Calculated properties

r2SCAN predicts that intermetallic ScNi$_4$Al in No. 216 has an average QTAIM atomic volume of Sc of 10.0 Å³, an average QTAIM atomic volume of Ni of 13.7 Å³ and an average QTAIM atomic volume of Al of 10.8 Å³.

r2SCAN gives LiNbSeS in No. 164 an average QTAIM atomic volume of Li of 3.5 Å³, an average QTAIM atomic volume of Nb of 14.2 Å³, an average QTAIM atomic volume of Se of 26.4 Å³ and an average QTAIM atomic volume of S of 24.0 Å³.